Computed values

Q: What does r2SCAN+U+rVV10 give for TiTl2Cl5 (Pmmm)?
A: The average QTAIM atomic volume of Tl is 32.0 Å3, the average QTAIM atomic volume of Ti is 9.2 Å3 and the average QTAIM atomic volume of Cl is 29.1 Å3.

Task: estimate the HISS result for GaPd2Mg (P4/mmm) (remark: doubtful: it relaxed to a cell whose proportions differ from the given one's by over 8%).
Answer: lowest optical phonon frequency at Γ (imaginary shown as negative) 76.33 cm⁻¹

Task: estimate the DFT (r2SCAN) result for RhK4O4 (C2/m).
Answer: hole eff. mass (a direction) 15 m_e and hole effective mass along the b axis 23 m_e

Q: What does DFT (r2SCAN) give for barium cyanate (BaC2O2N2) (R-3c)?
A: The formation energy is -1.4 eV atom⁻¹.

Task: estimate the DFT (r2SCAN) result for ordered Sc3In0.5Al1.5 (P2_1/m).
Answer: formation energy -0.4 eV atom⁻¹

Task: estimate the r2SCAN+rVV10 result for InPbI2Cl (Cmcm).
Answer: energy above the convex hull 35 meV atom⁻¹, cohesive energy per atom 2.83 eV atom⁻¹, theoretical density 5.52 g/cm³ and formation energy E_f calculated with spin–orbit coupling (SOC) -0.777 eV atom⁻¹

Task: estimate the MACE-MPA-0 (machine-learned potential) result for Pd2Co3Fe3 (P4mm).
Answer: formation energy 0.0 eV atom⁻¹

Q: What does AM05 give for LaGa (Pm-3m)?
A: The density of states N(E) averaged over approximately EF ± 0.2 eV is 0.655 states/eV per atom and the average band velocity magnitude at EF is 3.484 10⁵ m/s.

Task: estimate the r2SCAN shifted to the HSE06 gap result for CsTlSiF6 (P312).
Answer: direct-transition absorption onset at α = 1 × 10⁴ cm⁻¹ 6.01 eV, theoretical absorption onset energy minus bandgap 0.30 eV, direct-transition absorption onset at α = 10 × 10⁴ cm⁻¹ 6.01 eV, direct absorption coefficient at 589 nm 0.00 per μm and theoretical maximum power conversion efficiency of a 0.5 μm thick solar cell from direct absorption 0.0 %

Q: What does r2SCAN+D3(BJ) give for W3TaSe7Te (P3m1)?
A: The theoretical density is 9.125 g/cm³, the average nearest-neighbour interatomic distance is 2.561 angstrom, the lattice constant a is 3.364 angstrom, the unit cell dimension c is 26.23 angstrom and the avg. NN distance at the Ta site (6 neighbors) is 2.572 angstrom.

Task: estimate the DFT (PBEsol) result for CuAu2Pd5 (I4/mmm) (uniaxial strain ε = +1.5% along [100]).
Answer: mean atomic volume 15 A^3/atom

Task: estimate the r2SCAN+rVV10 result for Fr6IBr5 (C2/m).
Answer: mean atomic volume 52 A^3/atom

Q: What does PET-MAD-S 1.6 (machine-learned potential) give for Zn3Mg2S2Te3 (R3m)?
A: The Hill shear modulus is 18.17 GPa, the VRH-averaged elastic modulus E is 48.49 GPa, the elastic stiffness coefficient c11 is 80.03 GPa, the elastic stiffness coefficient c12 is 32.60 GPa, the elastic stiffness coefficient c13 is 30.63 GPa and the elastic stiffness coefficient c33 is 92.45 GPa.

Q: What does DFT (r2SCAN) give for La2MgIrO6 (R-3)?
A: The Im ε_inter at ħω = 0.5 eV is 10, the Im ε_inter at ħω = 0.75 eV is 2.4, the Im ε_inter at ħω = 1 eV is 0.29, the Im ε_inter at ħω = 1.25 eV is 0.01, the Im ε_inter at ħω = 1.5 eV is 0.00 and the Im ε_inter at ħω = 2 eV is 0.02.

Q: What does DFT (r2SCAN) give for Ta3ScO6 (P6_3/mcm)?
A: The shear modulus μ is 129 GPa and the Young's modulus E is 315 GPa.

Q: What does DFT (r2SCAN) give for Cs2RuI6 (Fm-3m)?
A: The density of states N(E) averaged over approximately EF ± 0.4 eV is 0.571 states/eV per atom, the spin polarisation in the vicinity of the Fermi level is -76.98 % and the largest on-site spin moment is 1.415 μ_B.

Q: What does r2SCAN+rVV10 give for AgO4F (C2/m)?
A: The electron effective mass m* is 1.60 m_e.

Q: What does r2SCAN shifted to the HSE06 gap give for BiRh2Ti2Sb (Pm)?
A: The theoretical absorption onset energy minus bandgap is 0.63 eV, the direct-transition absorption onset at α = 10 × 10⁴ cm⁻¹ is 2.23 eV, the direct absorption coefficient at 589 nm is 2.2 per μm and the theoretical maximum power conversion efficiency of a 0.5 μm thick solar cell from direct absorption is 16.5 %.

Task: estimate the DFT (r2SCAN) result for ScCuCsF6 (Imma).
Answer: conduction-band effective mass along a 8.6 m_e and electron effective mass me* along the c direction 30 m_e

Task: estimate the r2SCAN+D3(BJ)-ATM result for Au substituting for Cu in Cu2ZnSiSe4 (Pmn21) (1 in 8).
Answer: substitution energy 0.9 eV

Task: estimate the r2SCAN+rVV10 result for ordered W0.75Mo0.25Se2 (P-6m2).
Answer: vibrational free energy at 50 K 36 meV atom⁻¹, vibrational free energy at 100 K 33 meV atom⁻¹, vibrational free energy at 200 K 17 meV atom⁻¹, vibrational free energy at 298 K -9 meV atom⁻¹, vibrational free energy at 600 K -132 meV atom⁻¹ and vibrational free energy at 1000 K -354 meV atom⁻¹

Task: estimate the DFT (r2SCAN) result for Al3Pt12Nb (P4/mmm).
Answer: electric field gradient (EFG) Vzz at niobium nuclei 1.06 ×10²¹ V/m², niobium electric field gradient (EFG) asymmetry parameter 0.00, magnitude of e²qQ/h at the Nb site 8.21 MHz and highest Nb NQR frequency 1.37 MHz

Task: estimate the DFT (PBEsol) result for Mg2TeSe (P4/mmm) (1 + 1 superlattice).
Answer: electron effective mass m* 0.24 m_e

Task: estimate the r2SCAN+rVV10 result for Al2CaCl8 (I4_1/acd).
Answer: in-plane (ab) hole effective mass 3.7 m_e

Q: What does DFT (r2SCAN) give for GaCr4 (R-3m)?
A: The mean atomic volume is 13 A^3/atom.

Task: estimate the r2SCAN+rVV10 result for Sb4P6Se18 (P2_1/c).
Answer: bulk modulus B 22 GPa

Task: estimate the DFT (r2SCAN) result for YPtGa3 (I4mm).
Answer: orbital-resolved DOS at EF for Y 4d (eV⁻¹ per Y atom) 0.64, orbital-resolved DOS at EF for Pt 5d (eV⁻¹ per Pt atom) 0.20, orbital-resolved DOS at EF for Ga 4s (eV⁻¹ per Ga atom) 0.041 and orbital-resolved DOS at EF for Ga 4p (eV⁻¹ per Ga atom) 0.27

Q: What does DFT (r2SCAN) give for Sn2CaS3 (P2_1/m)?
A: The mean Bader effective charge QB of Ca is 1.54 e, the mean Bader effective charge QB of Sn is 1.04 e and the mean Bader effective charge QB of S is -1.21 e.

Task: estimate the DFT (r2SCAN) result for Ir5Mg2B2P (P4/mbm).
Answer: abs. cross section per particle volume (small sphere in water, 400–700 nm) 12 μm²/μm³ and abs. cross section per particle volume (small sphere in water, 700–1350 nm) 7.2 μm²/μm³

Q: What does mBEEF give for an iron dopant on a chromium site in AlCr (Fd-3m) (1 of 16 replaced) (remark: doubtful)?
A: The largest on-site spin moment is 3.175 μ_B.

Task: estimate the r2SCAN with HSE06 band edges result for sodium on the erbium site in ErNaO2 (C2/c) (4e site (0, 0.31, 0.25)) (remark: further charges may be stable; 4f levels left out).
Answer: (-/2-) CTL above the VBM 1.60 eV and (-/2-) CTL below the CBM 4.27 eV

Q: What does DFT (r2SCAN) give for lithium orthotantalate (Li3TaO4) (C2/m)?
A: The energy offset between the first and second valence bands is 0.01 eV.